Compound	Space group	Case	Functional	Remark	Result	measured
InS(010) deposited on Cs2HgO2(101)	-	-	r²SCAN+rVV10	-	work of separation 0.28 J/m²; shortest distance across 3.58 Å; interface dipole 2.21 eV	-
BaRhPF	P4/nmm	-	DFT (r2SCAN)	-	field gradient Vzz (P) -2.13 ×10²¹ V/m²; field gradient's asymmetry (P) 0.00; field gradient Vzz (F) 1.76 ×10²¹ V/m²; field gradient's asymmetry (F) 0.00	-
Y2Sb2Te3	R-3m	-	rVV10	-	volume 33.8 Å³/atom	-
LaPtAs	P63/mmc	Al-on-As substitution, substitution level 1/12	SOGGA	doubtful: it includes the strain energy of another functional's geometry	substitution energy 1.36 eV	-
scandium(III) selenide (Sc2Se3)	P21/m	-	DFT (r2SCAN)	-	r2SCAN gap without the coupling 1.25 eV	Sc2Se3 (Fddd): band gap 2.13 eV
NdSeF	P4/nmm	at T = 300 K	DFT (r2SCAN)	-	cubic forces at classical thermal displacements percent of harmonic 15; four phonon percent of heat carrying phonons scattering 6; tunnelling percent of conductivity 3	-
CuInI3Br	P1	-	r²SCAN+rVV10	-	quadrupole coupling size (In) 21.3 MHz; highest NQR line (In) 3.50 MHz; field gradient Vzz (Br) 31.4 ×10²¹ V/m²; field gradient's asymmetry (Br) 0.69; quadrupole coupling size (Br) 234 MHz; highest NQR line (Br) 126 MHz	-
K2WO2F4	C2/m	-	r²SCAN+D3(BJ)	-	lowest optical phonon at the zone centre (negative if imaginary) 45.65 cm⁻¹; mean electronic relative permittivity 2.545; long-wavelength refractive index (mean over directions) 1.595	-